DFT results

* PuLiCsCl4 (P2_1/m, monoclinic): DFT-HSE06 computed least direct gap 1.30 eV
* GaK4Cl5 (I4/m, tetragonal): DFT-HSE06 computed least direct gap 4.46 eV, computed band gap with spin-orbit coupling 4.44 eV
* Ga2InAs3 (Cc, monoclinic): GW (G0W0 from r²SCAN) computed least direct gap 1.02 eV, quasiparticle weight at valence top 0.76, quasiparticle weight at conduction bottom 0.78, computed band gap with spin-orbit coupling 0.92 eV, computed least direct gap with spin-orbit coupling 0.92 eV
* alpha-AgSbS2 (C2/c, monoclinic): GW (G0W0 from r²SCAN) computed least direct gap 2.35 eV, quasiparticle weight at valence top 0.76, quasiparticle weight at conduction bottom 0.78, computed band gap with spin-orbit coupling 2.24 eV, computed least direct gap with spin-orbit coupling 2.32 eV; vs measured: band gap 1.7 eV (miargyrite)
* C13H17NO3S3 (P-1): r²SCAN+rVV10 computed least direct gap 2.60 eV
* Lu2Te3 (C2/m): DFT-HSE06 computed least direct gap 1.95 eV, computed band gap with spin-orbit coupling 1.00 eV
* TbRbSe2 (R-3m, rhombohedral), cell and ions relaxed in r2SCAN+rVV10: B3LYP (remark: 4f levels left out) computed least direct gap 3.90 eV
* Mg5Te4Se (I-4m2, tetragonal): HSEsol computed least direct gap 3.03 eV, computed band gap with spin-orbit coupling 2.75 eV, density 3.75 g/cm³, energy above competing phases 17 meV/atom